## argutite (germanium oxide)
r2SCAN results
cell volume V (Z = 2): 56.03 Å³

## Zr4P2Se3S (Pm)
rVV10 results
cell volume V: 225.1 Å³
number of atoms in the cell: 10